r2SCAN+U gives FeLa2KO4 [P-3m1, No. 164] a volumetric mass density of 4.89 g/cc and a signed distance to the hull of all other phases (positive above) of 118 meV atom⁻¹.

r2SCAN+U gives TcWCl7 [C2/m, No. 12] a volumetric mass density of 3.73 g/cc and a signed distance to the hull of all other phases (positive above) of 3 meV atom⁻¹.

r²SCAN predicts that LaAcGa2O6 [R32] has a volumetric mass density of 8.27 g/cc, a signed distance to the hull of all other phases (positive above) of 6 meV atom⁻¹ and an E_coh of 5.98 eV/atom.

r²SCAN gives SnCo2 [Cmcm, No. 63] a volumetric mass density of 9.11 g/cc and an E_coh of 3.99 eV/atom.